r2SCAN meta-GGA gives monoclinic TaIr5 (C2/m, #12) a formation energy of -0.4 eV/atom. r2SCAN+U predicts that rhombohedral Co5AsO8 (R-3m, #166) has a formation energy of -1.3 eV/atom. GGA-PBEsol predicts that orthorhombic Cs2K2ZrSe4 (C222, #21) has a formation energy of -1.2 eV/atom. r2SCAN meta-GGA predicts that rhombohedral La2MgSnO6 (R-3, #148) has a formation energy of -3.1 eV/atom. r2SCAN meta-GGA predicts that orthorhombic MnFe4Hg (Cmcm, #63) has a formation energy of 0.1 eV/atom. GGA-PBEsol predicts that BaCdAg2Zn (F222) (remark: doubtful: it relaxed to a cell whose proportions differ from the given one's by over 8%) has a formation energy of -0.2 eV/atom. r2SCAN meta-GGA predicts that cubic CdSc2O4 (Fd-3m, #227) has a formation energy of -3.1 eV/atom. r2SCAN meta-GGA gives orthorhombic Ca3In3Ga8 (Immm, #71) a formation energy of -0.4 eV/atom. r2SCAN meta-GGA gives monoclinic Li5PaSe5 (C2/m, #12) a formation energy of -1.5 eV/atom. SevenNet-0 (machine-learned potential) predicts that cubic NiPd3Si8 (Pm-3m, #221) has a formation energy of -0.3 eV/atom. r2SCAN meta-GGA gives monoclinic Au6Zn3Ga (P21/m, #11) a formation energy of -0.2 eV/atom. r2SCAN meta-GGA gives rhombohedral La3O3S (R-3, #148) a formation energy of -3.3 eV/atom. r2SCAN meta-GGA predicts that orthorhombic CsNaNbOF5 (Pbcn, #60) has a formation energy of -3.2 eV/atom. HSE06 hybrid DFT gives trigonal GaInCr2O8 (P-3m1, #164) (remark: doubtful: it includes the strain energy of another functional's geometry) a formation energy of -1.4 eV/atom. r2SCAN+rVV10 predicts that monoclinic CaAsI (P21/m, #11) has a formation energy of -1.4 eV/atom. r2SCAN+rVV10 predicts that triclinic MoSn3As6 (P-1, #2) has a formation energy of -0.1 eV/atom.